Simulation summary

Crystal; Space group; Theory; Result
β-lead dioxide; P4₂/mnm; r²SCAN; "volume of the unit cell 85.13 Å³; number of atoms in the cell 6; volume per atom 14.19 Å³"
Ba2GdAlSe5; P-1; r2SCAN+rVV10; volume of the unit cell (Z = 2) 529.0 Å³
Nd₁₀OSe₁₄; I4₁/acd; r²SCAN; volume of the unit cell (Z = 8) 5146 Å³
Mg₄CdZnO₆ (magnesium cadmium zinc oxide); P3̄m1; r²SCAN; volume of the unit cell (Z = 1) 119.7 Å³
V₂Fe₄Ni₅Pt intermetallic; I4mm; SevenNet-0 (machine-learned potential); "volume of the unit cell 286.5 Å³; number of atoms in the cell 24"
palladium; R3̄m; WC; "volume of the unit cell (hexagonal axes, 9 atoms) 132.6 Å³; volume per atom 14.74 Å³"
Cl₁₂Cs₄InSb; P4/mmm; r2SCAN+rVV10; "volume of the unit cell 543.4 Å³; number of atoms in the cell 18"
CNaNpO₅; Pmn2₁; MACE-MPA-0 (machine-learned potential); volume of the unit cell (16 atoms) 239.1 Å³
CaMg₁₅O₃₂Si₇Sn; Cm; r2SCAN0; volume of the unit cell (Z = 2) 1088 Å³
Ti₃VAl₂N₂ (titanium vanadium aluminum nitride); P3m1; GGA-PBEsol; "volume of the unit cell 99.87 Å³; number of atoms in the cell 8; volume per atom 12.48 Å³"
Ac₃AsCl₂S₅; Cc; r2SCAN+rVV10; "volume of the unit cell (44 atoms) 1193 Å³; volume per atom 27.11 Å³"
stannite Cu2HgSnSe4; I-42m; PET-OMAD-S (machine-learned potential); "volume of the unit cell 385.8 Å³; number of atoms in the cell 16; volume per atom 24.11 Å³"
MgZr₂Tl intermetallic; Fm3̄m; r²SCAN; volume of the unit cell (Z = 4) 353.8 Å³
Rb2ZnNiCl6; P-3m1; SevenNet-l3i5 (machine-learned potential); volume of the unit cell (10 atoms) 265.4 Å³
C15 NbCo2; Fd-3m; MACE-MPA-0 (a learned potential that was trained on PBE), at its own relaxed structure and not DFT's; volume of the unit cell (Z = 8) 306.2 Å³
cotunnite-type calcium fluoride; -; r²SCAN; volume of the unit cell (12 atoms) 148.0 Å³
epsilon-Ag₃Sn; Pmmn; GGA-PBEsol; "volume of the unit cell 145.2 Å³; number of formula units Z 2; volume per atom 18.15 Å³"
HgSe; Pnma; optB86b-vdW; "volume of the unit cell (Z = 4) 217.8 Å³; volume per atom 27.22 Å³"
ZrRhSi (zirconium rhodium silicide); Pnma; r²SCAN; "volume of the unit cell 192.1 Å³; number of atoms in the cell 12"
Cu₂CrSnS₄ (copper chromium tin sulfide); P4̄2m; GGA-PBEsol; "volume of the unit cell 156.6 Å³; number of formula units Z 1"
As₂GeTi₄Zr₂; Amm2; r²SCAN; volume of the unit cell (18 atoms) 319.4 Å³
Pt₅Ag intermetallic; P4/mmm; MACE-MPA-0 (machine-learned potential); "volume of the unit cell 95.96 Å³; number of atoms in the cell 6"
SnGeO4; Cmmm; rigid-ion Morse (force field); "volume of the unit cell 127.6 Å³; number of atoms in the cell 12"
L12 AuCu₃; -; GGA-PBEsol; "volume of the unit cell 51.21 Å³; number of atoms in the cell 4"